Calculated properties

formula & space group & theory & result \\
\hline
ZrNi2Cd3 & P6/mmm & PBEsol+DMFT & electronic specific heat coefficient C$_{el}$/T 13.398 mJ/(mol K²) \\
tetragonal Ru$_2$LaSi$_2$ & I4/mmm, no. 139 & r2SCAN & vib. entropy (50 K) 11.0 J/(mol K); vib. entropy (100 K) 40.5 J/(mol K); vib. entropy (200 K) 96.5 J/(mol K); vib. entropy (298 K) 138.0 J/(mol K); vib. entropy (600 K) 220.0 J/(mol K); vib. entropy (1000 K) 282.5 J/(mol K) \\
Ba2Pd4AgSb3 & P-4m2 & r2SCAN & E_above_hull 0.0 meV per atom; cohesive energy 3.88 eV per atom; density of states at the Fermi energy 0.47 per eV per atom; bare Sommerfeld coefficient 11.0 mJ/(mol K²); density 8.13 g/cm^3; spin-orbit-corrected formation energy per atom -0.781 eV per atom \\
calcium metagermanate perovskite (CaGeO3) & Pnma, no. 62 & r2SCAN & isochoric molar heat capacity at 50 K 7.5 J/(mol K); isochoric molar heat capacity at 100 K 33.0 J/(mol K); isochoric molar heat capacity at 200 K 74.0 J/(mol K); isochoric molar heat capacity at 298 K 95.0 J/(mol K); isochoric molar heat capacity at 600 K 115.5 J/(mol K); isochoric molar heat capacity at 1000 K 121.0 J/(mol K) \\